DFT results

formula  symmetry  functional  remark  result
CuTh2P3O12  C2/c  r2SCAN shifted to the HSE06 gap  -  threshold energy for direct absorption of 1 per micrometer 5.05 eV; calculated blueshift of the absorption onset from the bandgap 0.16 eV; threshold energy for direct absorption of 10 per micrometer 5.86 eV; optical absorption coefficient for vertical transitions at a wavelength of 589 nm 0.00 per μm; maximum theoretical PV efficiency for a 0.5-micrometer-thick absorber (direct absorption only) 0.0 %
V2MgO6  C2/c  r2SCAN  -  calculated VBM–CBM gap 3.2 eV
IrNiSb  P4/nmm  r2SCAN  -  mean imaginary part of the interband dielectric function from 800 to 2500 nm 33
dititanium oxide (01-11) [P-3m1]/tricalcium tungstate (001) [P2_1/c]  -  r2SCAN+rVV10  this method failed a lab check: work of separation  work of separation per unit area 2.51 J m⁻²
PdMnTe  Pnma  r2SCAN  -  total magnetic moment per atom 0.0 μB per atom
V5CdTl4O15Cl  P4  r2SCAN  -  incompressibility 37 GPa
Pb2Ca7Ge7F48  R3  HSE06  -  calculated band gap with SOC 5.03 eV
melt-quenched amorphous Si0.61K0.3Mg0.09O1.46  -  r2SCAN+rVV10  a learned potential made the glass; the cells have voids  specific heat capacity in the harmonic approximation at 500 K 0.926 J/(g K); specific heat capacity in the harmonic approximation at 600 K 0.976 J/(g K)